r2SCAN meta-GGA gives 99Ru Mössbauer spectroscopy of Sc3Ru4Ga [No. 123] a ⟨δ⟩ relative to Ru metal of -0.25 mm/s.

r2SCAN meta-GGA predicts that 99Ru Mössbauer spectroscopy of Mg4Ru2GeSi [No. 187] has a ⟨δ⟩ relative to Ru metal of -0.23 mm/s.